Formula; Space group; Method; Unit cell volume [Å³]; Number of atoms in the cell
Al4PSb3; P-4m2; DFT (PBEsol); 214.8; 8